Computed values

Task: estimate the r2SCAN result for Ti3N4 (Pm-3m).
Answer: unit-cell volume (7 atoms) 70.98 Å³

Task: estimate the r2SCAN result for Lu6Co6Ni16Al (P3m1).
Answer: unit-cell volume (Z = 1) 404.0 Å³

Q: What does HSE06 give for GaAl2PSb2 (Cm)?
A: The unit-cell volume (Z = 2) is 311.3 Å³ and the volume per atom is 25.94 Å³.

Task: estimate the PBE result for Ru.
Answer: unit-cell volume (2 atoms) 27.81 Å³

Q: What does MACE-MPA-0 (machine-learned potential) give for TiAlPt10P2 (I4/mmm)?
A: The unit-cell volume (Z = 2) is 427.9 Å³.

Task: estimate the r2SCAN+rVV10 result for Tl3SeI (R-3).
Answer: unit-cell volume (hexagonal axes) 1054 Å³, number of formula units Z 6 and volume per atom 35.13 Å³

Q: What does r2SCAN+rVV10 give for BaPdSi2O6 (I4/mmm)?
A: The unit-cell volume is 563.6 Å³ and the number of atoms in the cell is 40.

Task: estimate the r2SCAN result for La5Rh3 (I-4).
Answer: unit-cell volume (128 atoms) 3645 Å³ and volume per atom 28.48 Å³

Q: What does PBE give for LaTeBr (Pnma)?
A: The unit-cell volume (Z = 4) is 369.2 Å³ and the volume per atom is 30.77 Å³.

Q: What does vdW-DF-cx give for LiI (Fm-3m)?
A: The unit-cell volume (Z = 4) is 209.8 Å³.

Q: What does r2SCAN give for Ce4Pt3AuIn2 (Amm2)?
A: The unit-cell volume is 467.4 Å³, the number of formula units Z is 2 and the volume per atom is 23.37 Å³.

Q: What does HISS give for MnAl2PbO6 (R3) (remark: not the ground state)?
A: The unit-cell volume (hexagonal axes, Z = 3) is 305.0 Å³.